Computed values

## Bi3O2S3 (space group I4/mmm)
r2SCAN+rVV10 results
cell volume: 657.3 Å³
number of atoms in the cell: 32

## Li6MnFe2O6 (space group C2/m)
r2SCAN+U results
cell volume (30 atoms): 270.0 Å³

## sodium fluoborate (space group Pnma)
DFT-r2SCAN results
cell volume (24 atoms): 267.8 Å³

## Sr4As3 (space group Pbam)
r2SCAN+rVV10 results
cell volume (Z = 8): 1699 Å³
volume per atom: 30.34 Å³

## Ti4WRu3 (space group P4/mmm)
DFT (LDA) results
cell volume (Z = 1): 113.2 Å³

## Hf3Be2C4 (space group R-3m)
DFT-r2SCAN results
cell volume (hexagonal axes, Z = 3): 288.6 Å³

## Ti6Bi2P (space group P-62m)
DFT-r2SCAN results
cell volume (Z = 1): 163.8 Å³

## barium zincate (space group P3_121)
r2SCAN+D3(BJ) results
cell volume (Z = 3): 199.2 Å³

## YAl4BN6 (space group P3m1)
SevenNet-0 (machine-learned potential) results
cell volume (12 atoms): 131.4 Å³

## PdNi (space group P-6m2)
DFT (LDA) results
cell volume (Z = 1): 24.83 Å³

## VNbC2 (space group P-6m2)
PET-OMat-S (machine-learned potential) results
cell volume (4 atoms): 41.86 Å³

## PbCN2 (space group P63/mmc)
mBEEF results
cell volume (Z = 2): 141.3 Å³
volume per atom: 17.66 Å³